- Ru2AlGa3 intermetallic (#5): HSE06 hybrid DFT unit cell volume 166.3 Å³, number of formula units Z 2
- C2 Hf6 N6 Ti1 Zr1 (#6): PET-MAD-S 1.6 (machine-learned potential) unit cell volume 187.2 Å³, number of formula units Z 1
- Pd9AuSn2 intermetallic (#123): PET-OMat-S (machine-learned potential) unit cell volume 195.4 Å³, number of atoms in the cell 12
- Co2Pd3Pt3 intermetallic (#69): PET-OMat-S (machine-learned potential) unit cell volume 463.2 Å³, number of formula units Z 4
- Sr2Rh3Sn intermetallic (#166): r2SCAN meta-GGA unit cell volume (hexagonal axes) 370.3 Å³, number of formula units Z 3
- TaNb6 intermetallic (#139): DFT (PBEsol) unit cell volume 245.6 Å³, number of atoms in the cell 14
- Cd1 Li2 S2 Si1 Te2 (#5): r2SCAN meta-GGA unit cell volume (Z = 2) 400.3 Å³
- brookite TiO2 (Pbca): Buckingham (force field) unit cell volume (Z = 8) 253.6 Å³, volume per atom 10.57 Å³
- Ge7 S2 Se5 (#12): DFT (PBEsol) unit cell volume (28 atoms) 580.5 Å³
- CoIrAg (I4mm): BEEF-vdW unit cell volume (Z = 2) 88.95 Å³, volume per atom 14.82 Å³
- B2 AlCo: PET-OMat-S (machine-learned potential) unit cell volume 23.18 Å³, number of atoms in the cell 2
- Nb4Mo3Ru intermetallic (#47): r2SCAN meta-GGA unit cell volume 131.6 Å³, number of atoms in the cell 8, volume per atom 16.46 Å³
- Br1 Cl1 Li2 (#123): DFT (PBEsol) unit cell volume 72.32 Å³, number of formula units Z 1, volume per atom 18.08 Å³
- C1 N1 Nb1 Zr2 (#5): MACE-MPA-0 (machine-learned potential) unit cell volume 283.4 Å³, number of atoms in the cell 20
- hafnium platinum silicide (HfPtSi) (#216): DFT (PBEsol) unit cell volume 219.9 Å³, number of formula units Z 4
- potassium sodium antimonide (KNa2Sb) (#225): r2SCAN meta-GGA unit cell volume 459.4 Å³, number of atoms in the cell 16
- BaPbTi2O6 (Amm2): DFT (PBEsol) unit cell volume 251.8 Å³, number of atoms in the cell 20
- C1 Cr1 Mo1 Si1 (#160): r2SCAN meta-GGA unit cell volume (hexagonal axes, Z = 3) 140.6 Å³
- Ge1 Li2 Sn1 Te4 (#8): DFT-LDA unit cell volume 445.0 Å³, number of formula units Z 2
- cesium tetraiodogallate (#23): r2SCAN+rVV10 unit cell volume (Z = 2) 573.5 Å³, volume per atom 47.79 Å³
- B4 magnesium oxide: SevenNet-0 (machine-learned potential) unit cell volume 48.97 Å³, number of formula units Z 2
- Al2 As1 In2 P3 (#6): DFT (PBEsol) unit cell volume 187.4 Å³, number of atoms in the cell 8
- As4 Ge1 Si1 Zn2 (#7): DFT (PBEsol) unit cell volume 350.5 Å³, number of formula units Z 2
- tantalum arsenide (#216): DFT (PBE) unit cell volume 195.9 Å³, number of formula units Z 4
- gray selenium (Se): DFT-LDA unit cell volume (3 atoms) 69.20 Å³
- B2 TaMo: revTPSS unit cell volume (Z = 1) 32.92 Å³
- yttrium vanadium boride (YVB4) (#191): LAK unit cell volume 58.88 Å³, number of atoms in the cell 6, volume per atom 9.813 Å³
- Al7P2As3N2 (R3m): r2SCAN meta-GGA unit cell volume (hexagonal axes, Z = 3) 771.5 Å³
- Pb1 S1 Te5 Zn5 (#156): DFT (PBEsol) unit cell volume 343.0 Å³, number of formula units Z 1
- iridium vanadium oxide (IrV3O9) (#15): r2SCAN+U unit cell volume 798.7 Å³, number of atoms in the cell 52
- thorium tungsten oxide (Th2W2O7) (#227): r2SCAN+U unit cell volume (88 atoms) 1208 Å³
- C1 Hf8 N1 (#225): DFT (PBEsol) unit cell volume (40 atoms) 721.7 Å³